First-principles data

At the HSEsol level, hexagonal close-packed Ir (remark: doubtful: it includes the strain energy of another functional's geometry) shows an E − E$_{fcc}$ of 118.3 meV/atom.